Calculated properties

| compound | space group | case | method | remark | change in cell volume induced by one extra nitrogen atom [Å^3] |
|---|---|---|---|---|---|
| monoclinic tridymite (SiO2) | Cc | N_i defect | r2SCAN | with one O atom pushed out of its site | 7.6 |